{"compound": "Rb3Ba5Ni4Ir4O24", "space_group": "P-6m2, no. 187", "method": "r2SCAN meta-GGA", "conventional cell volume [Å³]": 544.4, "number of formula units Z": 1}